Within PET-OMat-S (machine-learned potential), La4Pt2SiGe5 [Fmm2] is found to have a V/N of 23.3 Å3/atom. RuIrF6 [P312] (300 K) was studied in r2SCAN, where its lattice contribution to the thermal conductivity along a within one grain of size 100 nm equals 5.3 W/m·K, its lattice thermal conductivity κL of an individual 100 nm crystallite along the b axis equals 5.3 W/m·K and its lattice thermal conductivity along the c axis within a single 100 nm grain equals 8.8 W/m·K. Within DD-r²SCANH, K2MnCl4Br2 [I4/mmm] is found to have a maximum spin magnetic moment on a single atom of 3.414 Bohr magnetons. Within r2SCAN, Hf2Co17 [R-3m] is found to have a DOS(EF) of 0.70 per eV per atom. Within PET-OMat-S (machine-learned potential), Al3As2Sb [Imm2] is found to have a lowest q = 0 optical phonon frequency ν_opt (minus sign if imaginary) of 74.93 1/cm, an isotropic average of the lattice thermal conductivity tensor at room temperature of 35.74 W/m·K and a mean phonon thermal conductivity κph at room temperature, excluding phonon-isotope scattering of 36.29 W/m·K. Ba2Ag2S2Se [C2/m] was studied in N12, where its E_form equals -1.10 eV/atom. Within HSE06+BSE, CaSnO3 [P4/mbm] (using the CaZrO3 cell parameters) is found to have a R(589 nm) of 12.20 % and a real part of the complex refractive index at 589 nm of 2.073. Within r²SCAN shifted to the HSE06 gap, InGaN2 [Pmc2_1] is found to have a static index of refraction (electronic only) of 2.43, an optical dielectric constant of 5.91, a real part of the complex refractive index at 589 nm of 2.62, an optical anisotropy Δn in the long-wavelength limit of 0.025, a birefringence at 589 nm of 0.106 and a photon energy at which the direct absorption coefficient reaches 1 μm⁻¹ of 1.68 eV. Within r²SCAN+U, BiCu2O4 [Fddd] is found to have a largest spin magnetic moment in an atom-centered sphere of 0.62 Bohr magnetons and an energy of the most stable non-altermagnetic spin configuration with respect to the most stable altermagnetic one of -32 meV per magnetic atom. Ca2MgRh4P3 [P-4m2] was studied in r2SCAN, where its unscreened free-electron (Drude) plasma energy equals 3.46 eV, its lowest bare plasma energy over all polarisations equals 3.27 eV, its ħω of the lowest plasmon equals 18.12 eV, its localised surface plasmon Q factor (−ε1/ε2) for 633 nm light equals 0.07, its solar absorptance at zero transmittance equals 44 % and its daylight transmittance of a 10 nm film equals 27 %. Li8Fe4O11 [P1] was studied in r²SCAN+U, where its site magnetic moment (max.) equals 3.93 Bohr magnetons, its magnetization equals 0.00 T and its E(lowest non-FM order) − E(FM) equals -20 meV per magnetic atom. Within r2SCAN, zinc-blende SnGe is found to have a shear modulus μ of 36 GPa and an E of 89 GPa. A 2D sheet of WMoS4 [Cm] (1-layer) was studied in rev-vdW-DF2, where its cleaving energy equals 0.38 J/m². Within r2SCAN, Al at the Mg position in MgTiTa [P4/nmm] (x_Al = 5.56%) is found to have a unit-cell edge length a of 3.288 Å, a length of lattice vector c of 10.58 Å, an average nearest-neighbor distance at the 13-coordinate dopant site of 3.102 Å and a lattice volume change on a per-atom basis of -0.809 %. Cl on O's site in Hf3ZrO8 [P1] (site 1a at 0.34 0.64 0.6) was studied in HSE06 (remark: further charges may be stable), where its (+/-) level relative to the valence band maximum equals 5.15 eV and its (+/-) level's depth below the conduction band minimum equals 0.63 eV. Within r2SCAN, Gd2Ag2SeS3 [Cm] is found to have an energy above the hull (EAH) of 24 meV/atom, a cohesion energy of 4.65 eV/atom and a ρ_calc of 6.34 g/cm^3.